DFT results

AlPO4 in P-1; r²SCAN; density: 2.79 g/cm³; energy above competing phases: 20 meV/atom; cohesive energy: 5.90 eV/atom [lab value: AlPO4 (phase not stated): density = 2.59 g/cm³ (288 to 298 K)]
Mg2TiS4 in Imma, no. 74; rev-vdW-DF2; density: 2.63 g/cm³; energy above competing phases: 83 meV/atom
Nb15VAl7SiC8 in P3m1, no. 156; r²SCAN; density: 6.39 g/cm³; energy above competing phases: 34 meV/atom; cohesive energy: 6.58 eV/atom; states at Fermi level: 0.38 per eV per atom
non-crystalline TaAlBaOx (Ta:Al:Ba = 62:27:11); r2SCAN+rVV10 (remark: a learned potential made the glass); density: 6.48 g/cm³
CuMgHg2GaTe5 in C2221, no. 20; r2SCAN+rVV10; density: 6.38 g/cm³; energy above competing phases: 23 meV/atom; cohesive energy: 2.67 eV/atom
non-crystalline SiNaAlOx (Si:Na:Al = 41:32:27); r2SCAN+rVV10 (remark: a learned potential made the glass); density: 2.404 g/cm³; Young's modulus: 53.280 GPa; mean coordination of the cations: 4.383; mean bond length: 1.966 Å; formation energy: -2.884 eV/atom
Ba2CdRuO6 in Fm-3m, no. 225; r²SCAN; density: 6.77 g/cm³; energy above competing phases: 6 meV/atom; cohesive energy: 4.84 eV/atom; states at Fermi level: 0.73 per eV per atom
Sc3Co4Pd2In3 in P-3m1; r²SCAN; density: 7.94 g/cm³; energy above competing phases: 55 meV/atom; cohesive energy: 4.32 eV/atom; states at Fermi level: 0.36 per eV per atom
non-crystalline As–S (29 at.% As and 71 at.% S); r2SCAN+rVV10 (remark: a learned potential made the glass); density: 2.78 g/cm³
BaCu2O3 in Fddd; r2SCAN+U; density: 6.01 g/cm³
TiIr2O6 in P21/c, no. 14; r²SCAN; density: 9.29 g/cm³; energy above competing phases: 12 meV/atom; cohesive energy: 5.73 eV/atom; states at Fermi level: 0.33 per eV per atom
ErPt in Pm-3m, no. 221; r²SCAN; density: 14.83 g/cm³; states at Fermi level: 0.475 per eV per atom